First-principles data

- Sr2HfSnO6 in C2/m, at 10 GPa: r2SCAN meta-GGA a-axis length 9.768 Å, b 5.641 Å, unit-cell edge length c 5.699 Å, density 7.395 g/cc, avg. NN distance r_NN 2.114 Å, Sn-site bond length averaged over the 6 nearest neighbours 2.027 Å
- dehydroxylated pyrophyllite (Al2Si4O11) in P-1: r2SCAN+rVV10 highest lattice vibrational frequency 1253 1/cm, highest long-wavelength LO phonon frequency ω_LO 1253 1/cm, first moment of the normalized phonon density of states 549 1/cm, Debye characteristic temperature from the first moment of the phonon spectrum 1052 K, maximum phonon gap width Δω_max 17 1/cm, ZPE 102.0 meV per atom
- rhombohedral KClF6 in R-3, (11-20) facet, 7.5 Å film: DFT (PBEsol) calculated lowest direct bandgap 3.217 eV
- tetragonal Hf3Ge2(111) deposited on monoclinic As2Te3(100): r2SCAN+rVV10 shortest interatomic distance across the interface 2.46 Å, interface dipole -0.52 eV
- monoclinic CsAuSeS in P2/m, 4 + 4 superlattice: MACE-MPA-0 (machine-learned potential) incompressibility 19 GPa
- W(110) contact to 1L-ZrS3: r2SCAN+rVV10 (remark: the sheet didn't stay whole) unrelaxed work of adhesion 4.284 J/m², equilibrium interlayer distance d_eq 1.894 Å, contact work function 4.996 eV, sheet-induced vacuum level shift -0.276 eV
- triclinic Li4MoO5 in P-1: r2SCAN meta-GGA electron DOS effective mass 6.5 mₑ, effective density of states at the conduction band edge at room temperature 4.2e+20 cm^-3, energy separation between the two lowest conduction bands 0.09 eV, hole mass 3.9 mₑ, hole DOS mass m_dh 8.8 mₑ, valence band effective density of states N_v at room temperature 6.5e+20 cm^-3
- Er2CuGe4O12 in P-1: r2SCAN and HSE06 high-frequency dielectric constant 3.23, ε_ionic 4.97, index of refraction (n) 1.80, n_max − n_min 0.069, reflectivity below the band gap 0.081, α_e 25.1 Å³ per formula unit